Simulation summary

Crystal	Symmetry	Theory	Result
Cr2Te3	No. 163	r²SCAN	conventional cell volume (20 atoms) 514.8 Å³
Au2In2Sn	P3m1	PET-OMAD-S (machine-learned potential)	conventional cell volume (Z = 1) 118.2 Å³
In2AlN2	No. 14	r²SCAN	conventional cell volume 1299 Å³; number of formula units Z 16
Th3Mo2Os5	No. 166	r²SCAN	conventional cell volume (hexagonal axes) 1125 Å³; number of formula units Z 6
Ba2GePo2S2	No. 11	r²SCAN+rVV10	conventional cell volume 458.4 Å³; number of atoms in the cell 14
ordered ZnTe0.75S0.25	No. 215	r²SCAN+rVV10	conventional cell volume (8 atoms) 206.1 Å³
NaAlAsH	No. 186	r²SCAN	conventional cell volume 149.0 Å³; number of formula units Z 2
MgTiN2	No. 166	MACE-MPA-0 (machine-learned potential)	conventional cell volume (hexagonal axes, 12 atoms) 119.3 Å³
TaWC2	No. 123	SCAN	conventional cell volume 42.51 Å³; number of atoms in the cell 4
SnSSe	No. 1	PBEsol	conventional cell volume 348.1 Å³; number of atoms in the cell 12; volume per atom 29.01 Å³
In16SbTe7S16	No. 35	HSEsol	conventional cell volume 2504 Å³; number of atoms in the cell 80
TiNi2Cu	No. 123	MACE-MPA-0 (machine-learned potential)	conventional cell volume (Z = 1) 49.82 Å³
Ga4AlSb3As2	No. 44	MACE-MPA-0 (machine-learned potential)	conventional cell volume 546.8 Å³; number of formula units Z 2
TiMoN	No. 109	r²SCAN	conventional cell volume 144.1 Å³; number of formula units Z 4
YCuMg5	No. 123	r²SCAN-L	conventional cell volume (Z = 1) 157.0 Å³
ThRu3B2	P6/mmm	r²SCAN	conventional cell volume (6 atoms) 81.02 Å³; volume per atom 13.50 Å³
PbSi2N4	P21/m	GFN1-xTB (tight binding)	conventional cell volume (Z = 2) 192.2 Å³
β-OsP4	P-1	PET-OMAD-S (machine-learned potential)	conventional cell volume (Z = 3) 231.6 Å³
RuPtRhAl	No. 216	rVV10	conventional cell volume 238.4 Å³; number of atoms in the cell 16
chalcopyrite CdGeAs2	-	PBEsol	conventional cell volume (16 atoms) 401.0 Å³; volume per atom 25.06 Å³
HfVN2	No. 174	PBEsol	conventional cell volume (12 atoms) 128.5 Å³
Mg3Y	Pm-3m	PBEsol	conventional cell volume (Z = 1) 99.08 Å³
ZrPdGa	P63/mmc	r²SCAN	conventional cell volume (6 atoms) 102.0 Å³; volume per atom 17.00 Å³
CaVPd	No. 57	PBE	conventional cell volume 253.6 Å³; number of formula units Z 4
Mg2Cu2SnSb	No. 115	LDA	conventional cell volume 111.8 Å³; number of formula units Z 1
columbite NiNb2O6	-	HSE06	conventional cell volume (Z = 4) 401.4 Å³; volume per atom 11.15 Å³
Ba2SrCaSe4	No. 10	PET-MAD-S 1.6+D3(BJ) (machine-learned potential)	conventional cell volume 254.1 Å³; number of formula units Z 1; volume per atom 31.76 Å³
Ra3Ba5Pb4	No. 6	r²SCAN+rVV10	conventional cell volume 547.9 Å³; number of atoms in the cell 12; volume per atom 45.66 Å³
YScAu4Al2	No. 166	r²SCAN	conventional cell volume (hexagonal axes, Z = 3) 450.7 Å³
LaAcSeS2	Pnma	r²SCAN+D4	conventional cell volume 544.4 Å³; number of formula units Z 4
TiRu	No. 129	PET-MAD-S 1.6 (machine-learned potential)	conventional cell volume (Z = 2) 59.65 Å³
AgPdF4	No. 12	r²SCAN	conventional cell volume (Z = 2) 177.0 Å³